Within DFT-r2SCAN, monoclinic RbH2PO4 (space group P21/m) is found to have a mean Bader charge (Rb) of 0.91 e, a mean Bader charge (H) of 0.67 e, a mean Bader charge (P) of 3.88 e and a mean Bader charge (O) of -1.53 e. RbK2Cu2Cl6 (space group C2/m) was studied in r2SCAN+U+rVV10, where its mean Bader charge (Rb) equals 0.88 e, its mean Bader charge (K) equals 0.86 e, its mean Bader charge (Cu) equals 0.78 e and its mean Bader charge (Cl) equals -0.69 e. DyMo₂SbO₉ (space group C2/c, #15) was studied in DFT-r2SCAN, where its mean Bader charge (Dy) equals 2.34 e, its mean Bader charge (Mo) equals 2.75 e, its mean Bader charge (Sb) equals 2.02 e and its mean Bader charge (O) equals -1.10 e. ZnIn₂Te₄ (space group I-42m, #121) was studied in r2SCAN+rVV10, where its mean Bader charge (Zn) equals 0.57 e, its mean Bader charge (In) equals 0.81 e and its mean Bader charge (Te) equals -0.55 e. Within r2SCAN+rVV10, Sb2Se (space group P1) is found to have a mean Bader charge (Sb) of 0.32 e and a mean Bader charge (Se) of -0.63 e. La₂InAl₂ (space group P4/mbm, #127) was studied in DFT-r2SCAN, where its mean Bader charge (La) equals 1.19 e, its mean Bader charge (In) equals -1.02 e and its mean Bader charge (Al) equals -0.68 e. Mg₆CdZnO₈ (space group P4/mmm, #123) was studied in DFT-r2SCAN, where its mean Bader charge (Mg) equals 1.75 e, its mean Bader charge (Cd) equals 1.23 e, its mean Bader charge (Zn) equals 1.30 e and its mean Bader charge (O) equals -1.63 e. Cu₂AlSe₂S (space group Cc, #9) was studied in DFT-r2SCAN, where its mean Bader charge (Cu) equals 0.53 e, its mean Bader charge (Al) equals 2.24 e, its mean Bader charge (Se) equals -1.09 e and its mean Bader charge (S) equals -1.12 e. Within DFT-r2SCAN, RbVO₂(IO₃)₂ (space group P-1, #2) is found to have a mean Bader charge (Rb) of 0.91 e, a mean Bader charge (V) of 2.26 e, a mean Bader charge (I) of 2.70 e and a mean Bader charge (O) of -1.07 e. Ac₄IrBr₅ (space group Immm, #71) was studied in r2SCAN+rVV10, where its mean Bader charge (Ac) equals 1.69 e, its mean Bader charge (Ir) equals -2.68 e and its mean Bader charge (Br) equals -0.82 e. In₄GeSb₂Po (space group I-42m, #121) was studied in r2SCAN+rVV10, where its mean Bader charge (In) equals 0.53 e, its mean Bader charge (Ge) equals -0.49 e, its mean Bader charge (Sb) equals -0.55 e and its mean Bader charge (Po) equals -0.54 e. MgFeGa₄O₈ (space group Cm, #8) was studied in r2SCAN+U, where its mean Bader charge (Mg) equals 1.75 e, its mean Bader charge (Fe) equals 1.45 e, its mean Bader charge (Ga) equals 1.97 e and its mean Bader charge (O) equals -1.39 e. Within DFT-r2SCAN, Eu₂BiVO₆ (space group Cmc2₁, #36) is found to have a mean Bader charge (Eu) of 1.75 e, a mean Bader charge (Bi) of 1.89 e, a mean Bader charge (V) of 2.12 e and a mean Bader charge (O) of -1.25 e. Within DFT-r2SCAN, Pd₆ScO₈ (space group Fm-3m, #225) is found to have a mean Bader charge (Pd) of 0.96 e, a mean Bader charge (Sc) of 2.17 e and a mean Bader charge (O) of -0.99 e. Within r2SCAN+rVV10, C₃₀H₃₀O₄ (space group P-1, #2) is found to have a mean Bader charge (C) of 0.08 e, a mean Bader charge (H) of 0.08 e and a mean Bader charge (O) of -1.20 e. Within DFT-r2SCAN, TaRhGe (space group P-6m2) is found to have a mean Bader charge (Ta) of 1.23 e, a mean Bader charge (Rh) of -0.91 e and a mean Bader charge (Ge) of -0.32 e. Within r2SCAN+rVV10, Ba6S5F (space group C2/m) is found to have a mean Bader charge (Ba) of 1.40 e, a mean Bader charge (S) of -1.50 e and a mean Bader charge (F) of -0.90 e. AuSbSe (space group Pmn21) was studied in r2SCAN+rVV10, where its mean Bader charge (Au) equals -0.30 e, its mean Bader charge (Sb) equals 0.74 e and its mean Bader charge (Se) equals -0.44 e. Within DFT-r2SCAN, Y₆Co₂Ru (space group Immm, #71) is found to have a mean Bader charge (Y) of 1.10 e, a mean Bader charge (Co) of -1.88 e and a mean Bader charge (Ru) of -2.82 e. Within r2SCAN+U+rVV10, K6Fe3Br14 (space group P1) is found to have a mean Bader charge (K) of 0.85 e, a mean Bader charge (Fe) of 1.37 e and a mean Bader charge (Br) of -0.66 e. Within DFT-r2SCAN, YMgZn₁₇ (space group R3m, #160) is found to have a mean Bader charge (Y) of 1.60 e, a mean Bader charge (Mg) of 1.59 e and a mean Bader charge (Zn) of -0.19 e. Ni21SnB20 (space group Pm-3m) was studied in DFT-r2SCAN, where its mean Bader charge (Ni) equals 0.23 e, its mean Bader charge (Sn) equals 0.44 e and its mean Bader charge (B) equals -0.27 e. Within r2SCAN+rVV10, C₄H₃CuI₂N₂ (space group P2₁2₁2₁, #19) is found to have a mean Bader charge (Cu) of 0.46 e, a mean Bader charge (C) of 0.51 e, a mean Bader charge (N) of -1.28 e, a mean Bader charge (H) of 0.11 e and a mean Bader charge (I) of -0.14 e. Within DFT-r2SCAN, MgRh₄Sn₂ (space group R-3m, #166) is found to have a mean Bader charge (Mg) of 1.61 e, a mean Bader charge (Rh) of -0.74 e and a mean Bader charge (Sn) of 0.67 e. Within DFT-r2SCAN, LaScSn₆ (space group P4/mmm, #123) is found to have a mean Bader charge (La) of 1.35 e, a mean Bader charge (Sc) of 1.45 e and a mean Bader charge (Sn) of -0.47 e. K₂NpTaO₆ (space group Fm-3m, #225) was studied in r2SCAN+U, where its mean Bader charge (K) equals 0.84 e, its mean Bader charge (Np) equals 2.74 e, its mean Bader charge (Ta) equals 3.03 e and its mean Bader charge (O) equals -1.24 e. Al₁₀Si₂O₁₉ (space group Pm, #6) was studied in DFT-r2SCAN, where its mean Bader charge (Al) equals 2.58 e, its mean Bader charge (Si) equals 3.32 e and its mean Bader charge (O) equals -1.71 e. LaRuGa₃ (space group Pm-3m, #221) was studied in DFT-r2SCAN, where its mean Bader charge (La) equals 1.31 e, its mean Bader charge (Ru) equals -1.11 e and its mean Bader charge (Ga) equals -0.07 e. Within DFT-r2SCAN, Ho5Tl3 (space group I4/mcm) is found to have a mean Bader charge (Ho) of 1.28 e and a mean Bader charge (Tl) of -2.09 e. MgRuIr₆ (space group P4/mmm, #123) was studied in DFT-r2SCAN, where its mean Bader charge (Mg) equals 1.64 e, its mean Bader charge (Ru) equals 0.45 e and its mean Bader charge (Ir) equals -0.35 e. Within DFT-r2SCAN, YPSe (space group Pnma, #62) is found to have a mean Bader charge (Y) of 1.90 e, a mean Bader charge (P) of -0.62 e and a mean Bader charge (Se) of -1.28 e. Ni7GeP2 (space group I4/mmm) was studied in DFT-r2SCAN, where its mean Bader charge (Ni) equals 0.09 e, its mean Bader charge (Ge) equals 0.14 e and its mean Bader charge (P) equals -0.37 e.